DFT results

r²SCAN+U predicts that Ce4ReBr5 (space group C2/m) has a field gradient Vzz (Re) of 53.8 ×10²¹ V/m², a field gradient's asymmetry (Re) of 0.83, a quadrupole coupling size (Re) of 2525 MHz and a highest NQR line (Re) of 687 MHz.
r²SCAN+U gives Ca3CuNi2(PO4)4 (space group C2/c) a field gradient Vzz (Cu) of -9.98 ×10²¹ V/m², a field gradient's asymmetry (Cu) of 0.21, a quadrupole coupling size (Cu) of 53.1 MHz, a highest NQR line (Cu) of 26.8 MHz, a field gradient Vzz (Ni) of 7.15 ×10²¹ V/m² and a field gradient's asymmetry (Ni) of 0.29.